Within HSE06 hybrid DFT, ZnTeO4 (P21/c, monoclinic) is found to have a theoretical band gap of 2.51 eV. Within HSE06 hybrid DFT, ordered Ba0.5Sr0.5Co2O4 (P-3, trigonal) (+1.5% uniaxial deformation along [0001]) is found to have a net moment of 0.00 μB/atom. 1L-SnS on a ZrSiSe electrode was studied in r2SCAN+rVV10, where its unrelaxed work of separation equals 0.331 J/m², its spacing equals 3.21 Å, its work function of the contact equals 4.89 eV and its change of vacuum level on adding the sheet equals -0.139 eV. CuAgAl2C2O2Cl8 (P1, triclinic) (+1.5% uniaxial deformation along [010]) was studied in HSE06+BSE, where its binding energy of the lowest direct exciton equals 3.075 eV and its energy of the lowest bright exciton equals 3.613 eV. Fr4NaAg3S4 (C2/m, monoclinic) (under 1 GPa) was studied in r2SCAN meta-GGA, where its lattice constant a equals 15.59 Å, its lattice constant b equals 7.064 Å, its lattice constant c equals 8.663 Å, its density equals 5.609 g/cm³, its mean distance to the nearest neighbour equals 2.773 Å and its shortest distance from Fr to its first shell of neighbours equals 3.520 Å. RbTlCuBr6 (P1, triclinic) was studied in r2SCAN+rVV10, where its nearest neighbours (Cu–Br) equals 2.44 Å, its nearest neighbours (Tl–Br) equals 2.62 Å and its nearest neighbours (Rb–Br) equals 3.34 Å. Within GGA-PBEsol, SnPbSi2O8 (Cmm2, orthorhombic) (constrained to the SnGeSi2O8 lattice) is found to have a mean distance to the nearest neighbour of 1.788 Å and a mean distance from the Pb site to its 6 nearest neighbours of 2.050 Å. Within an optimally tuned hybrid (PBE-based, with a spin-orbit correction), Cu2AlBO4 (I-4, tetragonal) is found to have a theoretical excess of the least direct gap over the band gap, by the optimally tuned hybrid of 0.15 eV. TiNiP2 (P4/nmm, tetragonal) was studied in r2SCAN meta-GGA, where its reflectance (450 nm) equals 58 %, its reflectance (550 nm) equals 59 %, its reflectance (633 nm) equals 59 % and its reflectance (650 nm) equals 59 %. Within r2SCAN+SOC, electrons in the conduction band of Cu4TiS4 (I-42m, tetragonal) is found to have a Seebeck coefficient at 300 K (doping 1e+18 per cm³) of -623 μV/K, a Seebeck coefficient at 300 K (doping 1e+19 per cm³) of -425 μV/K, a Seebeck coefficient at 300 K (doping 1e+20 per cm³) of -233 μV/K and a Seebeck coefficient at 300 K (doping 1e+21 per cm³) of -71 μV/K. Within r2SCAN+rVV10 shifted to the HSE06 gap, K4Pr3NpS8 (R-3m, rhombohedral) is found to have a refractive index at long wavelengths of 2.21, an electronic permittivity of 4.87, a refractive index at 589 nm of 2.42, a birefringence at long wavelengths of 0.204, a birefringence at 589 nm of 0.397 and an onset of direct absorption at 1 per μm of 1.88 eV. A neutral vacant nickel site (Va_Ni) (next to 8 Al, 2 Co, 3 Ni and 1 Ru) in RuCo2Ni3Al6 (Pmm2, orthorhombic) (24-site supercell) was studied in r2SCAN meta-GGA (remark: doubtful), where its net spin moment of the cell equals 1.862 μB and its largest spin moment on one atom equals 0.659 μB. BeMg3S2Se2 (R3m) was studied in r2SCAN meta-GGA, where its volume equals 22.2 Å³/atom. Pd6CuIn3 (P21/m, monoclinic) was studied in r2SCAN meta-GGA, where its mean Bader charge (Pd) equals -0.39 e, its mean Bader charge (Cu) equals 0.18 e and its mean Bader charge (In) equals 0.73 e. AgGa5Al2 (P1, triclinic) was studied in r2SCAN meta-GGA, where its electrons per atom (filled shells, Ag 4d) equals 9.7, its band centre from the Fermi level (filled shells, Ag 4d) equals -5.57 eV, its electrons per atom (filled shells, Ga 4s) equals 1.2, its band centre from the Fermi level (filled shells, Ga 4s) equals -5.87 eV, its electrons per atom (filled shells, Ga 4p) equals 2.0 and its band centre from the Fermi level (filled shells, Ga 4p) equals -4.06 eV. Sr3In2O6 (I4/mmm) was studied in AM05 (remark: doubtful: it includes the strain energy of another functional's geometry), where its energy of formation equals -2.16 eV/atom.